First-principles data

| crystal | space group | theory | result |
|---|---|---|---|
| ZnMgTe2 | R3m | MACE-MPA-0 (machine-learned potential) | unit cell volume (hexagonal axes) 386.7 Å³; number of formula units Z 3 |
| Na2SnCl4F2 | C2/m | HSE06 | unit cell volume 398.1 Å³; number of atoms in the cell 18; volume per atom 22.12 Å³ |
| SnPN3 | Amm2 | PBEsol | volume of the conventional unit cell 137.6 Å³; number of atoms in the cell 10 |
| AlAg3 | Pmmn | r²SCAN | unit cell volume (Z = 2) 133.0 Å³ |
| WSSe | R3m | GFN1-xTB (tight binding) | unit cell volume (hexagonal axes) 157.8 Å³; number of atoms in the cell 9 |
| InSc2N3 | Immm | r²SCAN | cell volume 142.6 Å³; number of atoms in the cell 12 |
| InScO2 | P63/mmc | HSE06 | conventional cell volume (Z = 2) 112.2 Å³; volume per atom 14.02 Å³ |
| Ni6Sr5C4 | C2/m | r²SCAN | volume of the conventional unit cell (Z = 2) 547.8 Å³; volume per atom 18.26 Å³ |
| Au4CuSn4 | I-42m | r²SCAN | conventional cell volume (18 atoms) 395.9 Å³ |
| MgCaLi2Cl6 | C2/m | r²SCAN | unit cell volume 447.0 Å³; number of atoms in the cell 20 |
| AgNbSiS4 | Amm2 | r2SCAN+rVV10 | unit cell volume (Z = 20) 2864 Å³ |
| Cs2SO4 (cesium sulfate) | Pnma | PBE | volume of the unit cell 601.7 Å³; number of formula units Z 4 |
| Mn3Pt | Pm-3m | PBEsol | volume of the unit cell (4 atoms) 46.36 Å³ |
| NiVO6H6 | R3 | r2SCAN+U+rVV10 | unit cell volume (hexagonal axes) 309.5 Å³; number of atoms in the cell 42; volume per atom 7.370 Å³ |
| LiRhC2O6 | R-3 | r²SCAN | volume of the conventional unit cell (hexagonal axes) 273.6 Å³; number of atoms in the cell 30; volume per atom 9.120 Å³ |
| Ti2PbSiO6 | P4/mmm | MACE-MPA-0 (machine-learned potential) | unit cell volume 121.1 Å³; number of atoms in the cell 10 |
| Ir7Ru2C | R3m | r²SCAN | unit-cell volume (hexagonal axes, Z = 3) 397.2 Å³ |
| ZnCaO2 | R-3m | PET-MAD-S 1.6 (machine-learned potential) | conventional cell volume (hexagonal axes, Z = 6) 277.6 Å³ |
| HgO (mercuric oxide) | R3m | r²SCAN | conventional cell volume (hexagonal axes, Z = 9) 316.4 Å³ |
| Ag2Ca | Imma | r²SCAN | volume of the unit cell (12 atoms) 276.4 Å³ |
| HfTiCu | Cmmm | PBEsol | cell volume V (12 atoms) 198.3 Å³; volume per atom 16.52 Å³ |
| ZrSiO4 (zirconium silicate) | Fmmm | PBE | unit cell volume (48 atoms) 1163 Å³; volume per atom 24.23 Å³ |
| hexagonal Laves phase Mg2Ca | - | PBEsol | unit-cell volume (12 atoms) 331.4 Å³; volume per atom 27.61 Å³ |
| InIr2Ta | Fm-3m | AM05 | unit cell volume 259.7 Å³; number of formula units Z 4 |
| Mn3MgSeTe3 | C2 | r²SCAN | conventional cell volume (Z = 2) 483.5 Å³; volume per atom 30.22 Å³ |
| Mn2Pd2SbTe | P-4m2 | r²SCAN | unit-cell volume (Z = 1) 122.5 Å³ |
| LaB6 | Pm-3m | BLYP | volume of the conventional unit cell 73.43 Å³; number of atoms in the cell 7 |
| Zn3MgS4 | P-43m | r2SCAN+D4 | unit cell volume 160.8 Å³; number of formula units Z 1 |
| Al3CuTe5 | P1 | r²SCAN | unit-cell volume (9 atoms) 270.7 Å³; volume per atom 30.08 Å³ |
| CaMg8Tc(CN2)10 | P-3m1 | r²SCAN | volume of the unit cell (40 atoms) 445.2 Å³ |
| Cd4SeTe3 | Pm | PET-OMat-S (machine-learned potential) | cell volume V 277.3 Å³; number of formula units Z 1 |
| Sn4Mg4Te3SSe4 | P1 | PET-OMat-S (machine-learned potential) | unit cell volume 422.5 Å³; number of formula units Z 1; volume per atom 26.41 Å³ |